First-principles data

| Compound | Symmetry | Functional | Result |
|---|---|---|---|
| Co1 La1 Ni4 | Cmmm, No. 65 | r²SCAN | unit cell volume (Z = 2) 170.6 Å³; volume per atom 14.22 Å³ |
| Ag | Im-3m, No. 229 | RPBE | conventional cell volume (2 atoms) 38.05 Å³; volume per atom 19.03 Å³ |
| Cr1 Cs4 O4 | C2/c, No. 15 | PBE+U | unit cell volume 923.4 Å³; number of formula units Z 4 |
| Ba1 Sr2 Zn6 | P6/mmm, No. 191 | r²SCAN | conventional cell volume 235.6 Å³; number of atoms in the cell 9 |
| RbAg3Ca4F12 | Im-3 | r²SCAN | volume of the conventional unit cell 631.6 Å³; number of atoms in the cell 40 |
| In1 Pb1 | P4/mmm, No. 123 | PBEsol | unit cell volume 55.86 Å³; number of atoms in the cell 2 |
| Al2 F7 Rb1 | P2/c, No. 13 | r²SCAN | cell volume V 252.8 Å³; number of formula units Z 2 |
| AgBrCl | Cm | rVV10 | conventional cell volume 157.4 Å³; number of formula units Z 2 |
| Re2Se3Te | P3m1 | r2SCAN+rVV10 | volume of the conventional unit cell 131.8 Å³; number of formula units Z 1 |
| Pb1 S6 Sn1 Ti2 | P4/mmm, No. 123 | PBE | unit cell volume 217.7 Å³; number of formula units Z 1 |
| P1 Sb2 Sc4 Si1 | P-3m1, No. 164 | HISS | unit-cell volume 178.8 Å³; number of formula units Z 1 |
| N1 O5 Rb1 Ru3 | P21/m, No. 11 | r2SCAN+rVV10 | unit-cell volume 297.0 Å³; number of atoms in the cell 20; volume per atom 14.85 Å³ |
| beta-CsCl | - | r²SCAN | volume of the unit cell (8 atoms) 341.5 Å³ |
| ordered In0.5Ga0.5P0.5Sb0.5 | R3m, No. 160 | PET-OMat-S (machine-learned potential) | unit cell volume (hexagonal axes, 24 atoms) 679.5 Å³ |
| Co1 Ir2 Ta1 | Ama2, No. 40 | PET-OMat-S (machine-learned potential) | unit cell volume (16 atoms) 227.9 Å³ |
| γ′-Co4N | - | PBE | volume of the unit cell 51.54 Å³; number of formula units Z 1 |